Computed values

Q: What does r²SCAN+rVV10 give for SrPtPH [P2₁3]?
A: The total spin moment is 0.00 μB/formula unit.

Q: What does HSE give for Ca₂MnN₂ [C2/m] (remark: not the ground state)?
A: The total spin moment is 2.0 μB/formula unit.

Task: estimate the r²SCAN result for BaPdP₂O₇ [P1̄].
Answer: total spin moment 0.00 μB/formula unit

Task: estimate the r²SCAN result for Rb₂Ba₂₂Si₈O₃₉ [P4/m].
Answer: total spin moment 0.00 μB/formula unit

Task: estimate the r²SCAN result for ScTiSn [P4/nmm].
Answer: total spin moment 0.00 μB/formula unit

Q: What does r²SCAN0 give for Ca₂₆HgO₂₇ [Fm3̄m]?
A: The total spin moment is 0.00 μB/formula unit.

Task: estimate the r²SCAN+U+rVV10 result for Ni(CH₃O₂N₂)₂·2H₂O [C2/c].
Answer: total spin moment 0.00 μB/formula unit

Q: What does r²SCAN+rVV10 give for cubic Laves phase TmPt₂ (remark: 4f moments left out)?
A: The total spin moment is 0.00 μB/formula unit.

Task: estimate the GGA-PBEsol result for PdBe₂ [R3̄m].
Answer: total spin moment 0.00 μB/formula unit

Q: What does GGA-PBEsol give for TaCo₅ [P6̄2m] (remark: another spin order may be lower)?
A: The total spin moment is 4.09 μB/formula unit.

Q: What does r²SCAN give for LaZnSn₂ [I4/mmm]?
A: The total spin moment is 0.00 μB/formula unit.

Task: estimate the r²SCAN result for YPt3H3 [P63/mmc].
Answer: total spin moment 0.00 μB/formula unit

Task: estimate the GGA-PBE result for Th₃Pt₃Sb₄ [I4̄3d].
Answer: total spin moment 0.00 μB/formula unit

Q: What does r²SCAN+rVV10 give for LaNdSiS [I4̄m2] (remark: 4f moments left out)?
A: The total spin moment is 0.00 μB/formula unit.

Task: estimate the r²SCAN result for VPd₈ [I4/mmm].
Answer: total spin moment 0.00 μB/formula unit

Q: What does r²SCAN+rVV10 give for CsLuS₂ [R3̄m]?
A: The total spin moment is 0.00 μB/formula unit.